First-principles data

We ran r2SCAN on BaZnAm₂O₅ (I4/mcm) and found that its effective density of states in the valence band at 300 K is 8.3e+19 cm⁻³, its spacing between the uppermost valence band and the next one of like spin is 0.04 eV and its separation of the valence-band edges of the two spin channels is 1.97 eV. When KPuSe₂ (R-3m) is calculated with r2SCAN+rVV10, the effective density of states in the valence band at 300 K is 7.9e+18 cm⁻³, the spacing between the uppermost valence band and the next one of like spin is 0.57 eV and the separation of the valence-band edges of the two spin channels is 1.66 eV. When Na₆TiI₈ (R-3m) is calculated with r2SCAN+U+rVV10, the effective density of states in the valence band at 300 K is 5.3e+20 cm⁻³, the spacing between the uppermost valence band and the next one of like spin is 0.00 eV and the separation of the valence-band edges of the two spin channels is 1.35 eV. We ran r2SCAN+U on Fe₃CrSb₂(PO₄)₆ (R3) and found that its effective density of states in the valence band at 300 K is 1.1e+21 cm⁻³, its spacing between the uppermost valence band and the next one of like spin is 0.00 eV and its separation of the valence-band edges of the two spin channels is 0.48 eV. We ran r2SCAN on K₂Co₃S₄ (Fmmm) and found that its effective density of states in the valence band at 300 K is 5.2e+20 cm⁻³, its spacing between the uppermost valence band and the next one of like spin is 0.00 eV and its separation of the valence-band edges of the two spin channels is 0.19 eV. We ran r2SCAN+U on ZnMn11O16 (C222) and found that its effective density of states in the valence band at 300 K is 2.8e+20 cm⁻³, its spacing between the uppermost valence band and the next one of like spin is 0.01 eV and its separation of the valence-band edges of the two spin channels is 0.08 eV. We ran r2SCAN+U on Mg₄Mo₂O₉ (C2/c) and found that its effective density of states in the valence band at 300 K is 8.1e+20 cm⁻³, its spacing between the uppermost valence band and the next one of like spin is 0.00 eV and its separation of the valence-band edges of the two spin channels is 1.91 eV. When Rb₂MnS₃ (Cmce) is calculated with r2SCAN+rVV10, the effective density of states in the valence band at 300 K is 9.9e+19 cm⁻³, the spacing between the uppermost valence band and the next one of like spin is 0.00 eV and the separation of the valence-band edges of the two spin channels is 0.49 eV. When CuZnMo2O8 (P1) is calculated with r2SCAN, the effective density of states in the valence band at 300 K is 6e+20 cm⁻³, the spacing between the uppermost valence band and the next one of like spin is 0.04 eV and the separation of the valence-band edges of the two spin channels is 0.56 eV. We ran r2SCAN on Ag₂PdF₈ (P2₁/c) and found that its effective density of states in the valence band at 300 K is 4.9e+20 cm⁻³, its spacing between the uppermost valence band and the next one of like spin is 0.00 eV and its separation of the valence-band edges of the two spin channels is 0.09 eV. When TiV3O9 (Cc) is calculated with r2SCAN+U, the effective density of states in the valence band at 300 K is 3.7e+20 cm⁻³, the spacing between the uppermost valence band and the next one of like spin is 0.00 eV and the separation of the valence-band edges of the two spin channels is 2.25 eV. We ran r2SCAN+U on K3Co2PaO6 (C2/m) and found that its effective density of states in the valence band at 300 K is 2e+20 cm⁻³, its spacing between the uppermost valence band and the next one of like spin is 0.00 eV and its separation of the valence-band edges of the two spin channels is 0.19 eV.